Computed values

## GeVO4 (Cmmm), T = 600 K
r2SCAN+U results
cutoff frequency for 50% of the phonon heat transport: 138 cm^-1
cutoff frequency for 90% of the phonon heat transport: 353 cm^-1

## La6Ge2VS14 (P3)
DFT-r2SCAN results
DOS effective mass md* of the conduction band: 2.1 m0
CB effective density of states at 300 K: 7.4e+19 cm^-3
ΔE to next CB (same spin): 0.05 eV
valence band DOS mass: 12 m0
effective density of states in the valence band at 300 K: 1.1e+21 cm^-3
E(VB) − E(VB−1) in the spin channel of the valence-band maximum: 0.07 eV

## TcPb2F8 (C2/m)
DFT-r2SCAN results
average Bader charge of Pb: 1.66 e
average Bader charge of Tc: 2.43 e
average Bader charge of F: -0.72 e

## NiMg2 (I4/mcm)
DFT-r2SCAN results
bulk modulus K: 68 GPa